DFT results

Q: What does r2SCAN+rVV10 give for Ag1 In1 S2 (space group Pmn21)?
A: The lightness in the CIE L*a*b* color space is 56, the color coordinate a* is -1, the CIELAB yellow-blue coordinate b* is 4 and the chroma (C*ab) is 4.

Task: estimate the r2SCAN+SOC result for Mo13 Zr3 (space group Amm2) (keeping the V3Mo13 lattice).
Answer: mean density of states in a window of roughly ±0.4 eV centred on EF 0.583 states/eV per atom

Q: What does r2SCAN with HSE06 band edges give for a silver interstitial in Ag4 K2 S3 (space group C2/m) (in the growth regime where the defect forms most readily)?
A: The energy of formation for net charge +1 with the electron chemical potential at the VBM is 0.32 eV and the energy of formation for net charge 0 with the electron chemical potential at the VBM is 1.18 eV.

Q: What does DFT (PBEsol) give for Gd1 Sc4 (space group I4/mmm) (remark: not the ground state)?
A: The lowest zone-center optical phonon frequency (negative if imaginary) is 66.85 cm-1.

Q: What does r2SCAN meta-GGA give for Ba2 H1 P1 (space group P4/nmm)?
A: The bulk elastic modulus is 37 GPa.

Q: What does r2SCAN meta-GGA give for Ca2 Pd3 Y2 (space group R-3m)?
A: The average Bader charge of Ca is 1.27 e, the average Bader charge of Y is 1.58 e and the average Bader charge of Pd is -1.90 e.

Task: estimate the BLYP result for AlNbO4 (space group P2/c).
Answer: ΔHf -3.15 eV per atom

Task: estimate the HSE06 hybrid DFT result for Ga-jadeite (NaGaSi2O6) (temperature: 300).
Answer: lattice contribution to the thermal conductivity at 300 K, maximum over all directions (Boltzmann transport, HSE06) 8.28 W m⁻¹ K⁻¹, average lattice thermal conductivity without isotope scattering at 300 K from the Boltzmann transport equation using HSE06 6.14 W m⁻¹ K⁻¹, Γ_4ph/Γ_total of heat-carrying modes (300 K, BTE, HSE06) 8.8 %, MFP below which phonons contribute 50% of κ_lat at 300 K (HSE06, BTE) 24.1 nm, lattice thermal conductivity along the a axis at 300 K from the Boltzmann transport equation with HSE06 4.93 W m⁻¹ K⁻¹ and b-axis lattice thermal conductivity at 300 K (HSE06, phonon BTE) 5.14 W m⁻¹ K⁻¹

Q: What does HSE06 hybrid DFT give for In2 Mg3 S6 (space group C2/m)?
A: The ΔHf is -1.11 eV per atom.

Task: estimate the r2SCAN meta-GGA result for Al2 Ga2 La1 (space group I4/mmm).
Answer: V/N 20.3 Å³/atom

Q: What does r2SCAN meta-GGA give for Ni20AlB14 (space group Fm-3m)?
A: The G is 105 GPa, the Young's modulus (Y) is 280 GPa, the Poisson ratio (ν) is 0.33, the ρ_calc is 7.59 g/cm³, the inverse volume compressibility is 270 GPa and the AU is 0.05.

Q: What does r2SCAN meta-GGA give for the Cu1 In1 Nd1 (0001) surface (space group P-62m) (terminated by Nd3Cu over Cu2In3)?
A: The workfunction is 2.81 eV.

Q: What does r2SCAN meta-GGA give for Cu4 Pd2 Pt1 (space group Immm)?
A: The C_abs/V of a small sphere in water (400–700 nm) is 19 μm²/μm³ and the C_abs/V of a small sphere in water (700–1350 nm) is 4.6 μm²/μm³.

Task: estimate the HSE06 hybrid DFT result for Br2 I2 In2 Sn1 (space group C2/m).
Answer: computed VBM–CBM gap 1.69 eV

Task: estimate the r2SCAN+rVV10 result for Ca2InSbAs (space group P21/m).
Answer: As 4p contribution to N(EF) in states per eV per As atom 0.027

Task: estimate the r2SCAN+rVV10 result for K3Ag3As2 (space group R-3m).
Answer: K c-axis RMS displacement at 298 K 0.166 Å, root mean square atomic displacement (K, ⊥ c, 298 K) 0.164 Å, Ag c-axis RMS displacement at 298 K 0.140 Å, root mean square atomic displacement (Ag, ⊥ c, 298 K) 0.127 Å, As c-axis RMS displacement at 298 K 0.112 Å and root mean square atomic displacement (As, ⊥ c, 298 K) 0.131 Å